r2SCAN predicts that hexagonal BaNi3Au2 in P6/mmm has an E above hull of 288 meV atom⁻¹, a cohesive energy of the solid of 3.93 eV/atom, an electronic density of states at the Fermi level N(E_F) of 0.70 per eV per atom, a γ_band of 9.90 mJ/(mol K²), a density of 10.89 g/cm3 and a formation energy with SOC of -0.134 eV/atom.
r2SCAN, harmonic, at constant volume predicts that tetragonal Gd5Au2Te in I4/mcm has a lattice specific heat at 298 K in the harmonic approximation (r2SCAN) of 196.8 J/(mol K).
PBEsol+DMFT gives layered LiMoO2 in R-3m a linear specific heat coefficient γ of 2.572 mJ/(mol K²).
r2SCAN+U+rVV10 predicts that CaPbMnCl6 in P-31c has a Cv (T = 50 K) of 87.3 J/(mol K), a Cv (T = 100 K) of 157.5 J/(mol K), a Cv (T = 200 K) of 202.5 J/(mol K), a Cv (T = 298 K) of 214.2 J/(mol K), a Cv (T = 600 K) of 221.4 J/(mol K) and a Cv (T = 1000 K) of 223.2 J/(mol K).
PBEsol+DMFT predicts that tetragonal Ba2V2O5 in P4/mmm has a linear specific heat coefficient γ of 37.917 mJ/(mol K²).
r2SCAN gives orthorhombic ordered Mg0.5Hg0.5S in Pmc2_1 a Cv (T = 50 K) of 15.4 J/(mol K), a Cv (T = 100 K) of 27.4 J/(mol K), a Cv (T = 200 K) of 40.8 J/(mol K), a Cv (T = 298 K) of 45.4 J/(mol K), a Cv (T = 600 K) of 48.6 J/(mol K) and a Cv (T = 1000 K) of 49.4 J/(mol K).
PET-MAD corrected by r2SCAN, by thermodynamic integration predicts that trigonal IrPt2 in P-3m1 has a melting point T_m from a machine-learning potential with DFT corrections of 1219 K, an enthalpy of fusion from a DFT-corrected potential of 55.8 kJ/mol and a ΔV/V on melting (DFT-corrected MLIP) of 5.5 %.
r2SCAN+rVV10 predicts that In2NpF4 in P-1 has an E above hull of 279 meV atom⁻¹, a cohesive energy of the solid of 4.64 eV/atom, an electronic density of states at the Fermi level N(E_F) of 0.40 per eV per atom, a γ_band of 6.58 mJ/(mol K²), a density of 5.18 g/cm3 and a formation energy with SOC of -2.644 eV/atom.
r2SCAN gives tetragonal CaRu4Ge6 in I-42m an E above hull of 91 meV atom⁻¹, a cohesive energy of the solid of 4.92 eV/atom, an electronic density of states at the Fermi level N(E_F) of 0.29 per eV per atom, a γ_band of 7.6 mJ/(mol K²) and a density of 7.60 g/cm3.
PBEsol+DMFT predicts that hexagonal Hf3Zr3NiSb2 in P-62m has a linear specific heat coefficient γ of 15.120 mJ/(mol K²).
r2SCAN+rVV10 predicts that rock salt sodium bromide (NaBr) has a Cv (T = 50 K) of 22.4 J/(mol K), a Cv (T = 100 K) of 38.8 J/(mol K), a Cv (T = 200 K) of 46.6 J/(mol K), a Cv (T = 298 K) of 48.4 J/(mol K), a Cv (T = 600 K) of 49.6 J/(mol K) and a Cv (T = 1000 K) of 49.8 J/(mol K). Measurements on NaBr (Fm-3m) find a heat capacity of 51.38 J/(mol K) (298 K).
r2SCAN+rVV10 predicts that monoclinic manganese phosphorus triselenide (MnPSe3) in C2/m has a Cv (T = 50 K) of 42.0 J/(mol K), a Cv (T = 100 K) of 78.5 J/(mol K), a Cv (T = 200 K) of 104.5 J/(mol K), a Cv (T = 298 K) of 114.0 J/(mol K), a Cv (T = 600 K) of 121.5 J/(mol K) and a Cv (T = 1000 K) of 123.5 J/(mol K).
r2SCAN predicts that tetragonal Ca5AuPb4 in P4/mmm has an E above hull of 3 meV atom⁻¹, a cohesive energy of the solid of 3.21 eV/atom, an electronic density of states at the Fermi level N(E_F) of 0.37 per eV per atom, a γ_band of 8.8 mJ/(mol K²), a density of 7.20 g/cm3 and a formation energy with SOC of -0.720 eV/atom.
r2SCAN predicts that LaCrGe3 in P63/mmc has a phonon entropy at 50 K of 17.5 J/(mol K), a phonon entropy at 100 K of 60.0 J/(mol K), a phonon entropy at 200 K of 129.0 J/(mol K), a phonon entropy at 298 K of 175.0 J/(mol K), a phonon entropy at 600 K of 260.0 J/(mol K) and a phonon entropy at 1000 K of 323.0 J/(mol K).
PBEsol+DMFT predicts that Rh7Co in I4/mmm has a linear specific heat coefficient γ of 45.136 mJ/(mol K²).
r2SCAN predicts that hexagonal Sc2In in P6_3/mmc has a phonon entropy at 50 K of 12.0 J/(mol K), a phonon entropy at 100 K of 39.0 J/(mol K), a phonon entropy at 200 K of 81.3 J/(mol K), a phonon entropy at 298 K of 109.2 J/(mol K), a phonon entropy at 600 K of 160.2 J/(mol K) and a phonon entropy at 1000 K of 198.3 J/(mol K).
PBEsol+DMFT gives a (001)-oriented surface of monoclinic Ti3V2N4 in C2/m (d_slab = 6.2 Å) a linear specific heat coefficient γ of 37.755 mJ/(mol K²).
r2SCAN+rVV10 gives monoclinic Ba3Ga2As4 in C2/m an E above hull of 61 meV atom⁻¹, a cohesive energy of the solid of 3.80 eV/atom, an electronic density of states at the Fermi level N(E_F) of 0.05 per eV per atom, a γ_band of 0.99 mJ/(mol K²) and a density of 5.41 g/cm3.
r2SCAN predicts that tetragonal GdIrBN in P4/nmm has an E above hull of 0.0 meV atom⁻¹, a cohesive energy of the solid of 6.78 eV/atom, an electronic density of states at the Fermi level N(E_F) of 0.13 per eV per atom, a γ_band of 1.24 mJ/(mol K²), a density of 11.81 g/cm3 and a formation energy with SOC of -1.250 eV/atom.
PBEsol gives rhombohedral ordered Mg0.5Cd0.5O in R-3m a lowest zone-center optical phonon frequency (negative if imaginary) of 154.0 1/cm, an orientation-averaged linear thermal expansion coefficient α_L(300 K) of 11.99 ×10⁻⁶ K⁻¹, a CTE perpendicular to c at room temperature of 12.59 ×10⁻⁶ K⁻¹, a linear thermal expansivity along c at room temperature of 10.80 ×10⁻⁶ K⁻¹, a thermodynamic Grüneisen parameter γ_th at room temperature of 1.723 and a Cp (300 K) of 42.58 J/(mol K).
PBEsol+DMFT gives trigonal Mo2CrRuN4 in P3m1 a linear specific heat coefficient γ of 17.648 mJ/(mol K²).
r2SCAN predicts that Heusler CeAu2In has a cohesive energy of the solid of 4.03 eV/atom, an electronic density of states at the Fermi level N(E_F) of 0.58 per eV per atom, a γ_band of 5.48 mJ/(mol K²), a density of 11.94 g/cm3 and a formation energy with SOC of -0.730 eV/atom.
PBEsol+DMFT gives La4NiGa3 in Pmm2 a linear specific heat coefficient γ of 22.680 mJ/(mol K²).
r2SCAN, harmonic, at constant volume predicts that orthorhombic Y3ZnN in Pnma has a lattice specific heat at 298 K in the harmonic approximation (r2SCAN) of 114.0 J/(mol K).
r2SCAN gives Ca2Pd4Ga5 in Fmmm an E above hull of 62 meV atom⁻¹, a cohesive energy of the solid of 3.84 eV/atom, an electronic density of states at the Fermi level N(E_F) of 0.42 per eV per atom, a γ_band of 10.9 mJ/(mol K²) and a density of 6.96 g/cm3.
r2SCAN predicts that SrCoN3 in C2/m has a Cv (T = 50 K) of 24.5 J/(mol K), a Cv (T = 100 K) of 50.5 J/(mol K), a Cv (T = 200 K) of 79.0 J/(mol K), a Cv (T = 298 K) of 94.0 J/(mol K), a Cv (T = 600 K) of 111.5 J/(mol K) and a Cv (T = 1000 K) of 118.5 J/(mol K).
PBEsol+DMFT predicts that infinite-layer SrCuO2 in P4/mmm (+2.4% [110] uniaxial strain) has a linear specific heat coefficient γ of 2.568 mJ/(mol K²).
r2SCAN+rVV10 predicts that rhombohedral CaSn2P2 in R-3m has an E above hull of 0.0 meV atom⁻¹, a cohesive energy of the solid of 3.86 eV/atom, an electronic density of states at the Fermi level N(E_F) of 0.08 per eV per atom, a γ_band of 0.95 mJ/(mol K²), a density of 4.65 g/cm3 and a formation energy with SOC of -0.608 eV/atom.
r2SCAN, quasi-harmonic to first order, at constant pressure, with the electrons' part, if any predicts that LiN in Pnma has a constant-pressure heat capacity C_p at room temperature computed with the r2SCAN functional of 37.2 J/(mol K).
r2SCAN gives orthorhombic LaYCo2 in Amm2 an E above hull of 90 meV atom⁻¹, a cohesive energy of the solid of 4.39 eV/atom, an electronic density of states at the Fermi level N(E_F) of 0.28 per eV per atom, a γ_band of 2.68 mJ/(mol K²) and a density of 6.25 g/cm3.
r2SCAN gives Sr2MgIn3 in Fmmm an E above hull of 39 meV atom⁻¹, a cohesive energy of the solid of 2.57 eV/atom, an electronic density of states at the Fermi level N(E_F) of 0.32 per eV per atom, a γ_band of 4.62 mJ/(mol K²) and a density of 4.97 g/cm3.
a learned potential, harmonic, at constant volume, without any electrons' part, on a structure that the potential relaxed and DFT didn't gives chalcopyrite lithium indium telluride (LiInTe2) a harmonic phonon heat capacity at 298 K calculated with a machine-learned potential of 93.2 J/(mol K).